DFT results

When BeSiP2 (space group I-42d) is calculated with DFT-r2SCAN, the unit cell volume is 266.7 Å³ and the number of formula units Z is 4.

When ErRh2Zn intermetallic (space group No. 225) is calculated with DFT-r2SCAN, the unit cell volume is 257.1 Å³, the number of atoms in the cell is 16 and the volume per atom is 16.07 Å³.

When the potassium strontium chromium phosphide KSr5Cr8P8 (space group No. 38) is calculated with r2SCAN+rVV10, the unit cell volume (44 atoms) is 966.7 Å³.

We ran DFT-r2SCAN on Ca2LaAg2Ga7 intermetallic (space group No. 166) and found that its unit cell volume (hexagonal axes, 36 atoms) is 719.3 Å³.

When the barium bismuth oxide BaBi2O4 (space group No. 12) is calculated with DFT-r2SCAN, the unit cell volume (28 atoms) is 602.8 Å³.

We ran r2SCAN+rVV10 on P (space group Cmmm) and found that its unit cell volume (6 atoms) is 91.32 Å³.

We ran PET-MAD-S 1.6 (machine-learned potential) on ScZr2Zn5 intermetallic (space group No. 139) and found that its unit cell volume (16 atoms) is 274.8 Å³.

When Hg2Sn4TeSSe4 (space group Cmmm) is calculated with DFT-PBEsol, the unit cell volume (24 atoms) is 609.2 Å³.